DFT results

Within r2SCAN+U, Cs2U(PO4)2 (P-3m1, trigonal) is found to have a site moments (U) of 1.69 μB.
Within DFT-r2SCAN, K2Tl3OsO6 (C2/m, monoclinic) is found to have a site moments (Os) of 0.46 μB.
Within r2SCAN+U+rVV10, Rb3V2Cl9 (P63/mmc, hexagonal) is found to have a site moments (V) of 1.71 μB.
Eu2TeI2 (R-3m, rhombohedral) was studied in r2SCAN+rVV10, where its site moments (Eu) equals 6.91 μB, its site moments (Te) equals -0.07 μB and its site moments (I) equals -0.04 μB.
Within DFT-r2SCAN, Rb3Li2CuF9 (P-3m1) is found to have a site moments (Cu) of 0.80 μB.
CoPd2Pt5 (Fmmm, orthorhombic) was studied in DFT-r2SCAN, where its site moments (Co) equals 2.35 μB and its site moments (Pd) equals 0.26 μB.
NiPS (Pmn21, orthorhombic) was studied in DFT-r2SCAN, where its site moments (Ni) equals 0.46 μB and its site moments (S) equals 0.06 μB.
Within DFT-r2SCAN, CeSi3N5 (P212121) is found to have a site moments (Ce) of 0.94 μB.
CeU3Pu2N6 (C2/m, monoclinic) was studied in DFT-r2SCAN, where its site moments (Ce) equals -0.55 μB.
Cs2VS3 (Cmcm, orthorhombic) was studied in r2SCAN+rVV10, where its site moments (V) equals 1.00 μB.
SrIn2UBr8 (P-1, triclinic) was studied in r2SCAN+U, where its site moments (U) equals 1.97 μB.
Nb2CrMn (Fm-3m, cubic) was studied in DFT-r2SCAN, where its site moments (Nb) equals -0.31 μB, its site moments (Cr) equals 0.75 μB and its site moments (Mn) equals 0.80 μB.
Within r2SCAN+U, KCeP4O12 (P21, monoclinic) is found to have a site moments (Ce) of 0.95 μB.
Within DFT-r2SCAN, ScZrFe4 (F-43m, cubic) is found to have a site moments (Sc) of -0.67 μB, a site moments (Zr) of -0.83 μB and a site moments (Fe) of 2.51 μB.
Sc2MnAl3 (P63/mmc, hexagonal) was studied in DFT-r2SCAN, where its site moments (Sc) equals -0.04 μB, its site moments (Mn) equals 3.48 μB and its site moments (Al) equals -0.04 μB.
Ag3TcI2F6 (P-1, triclinic) was studied in DFT-r2SCAN, where its site moments (Tc) equals 1.44 μB.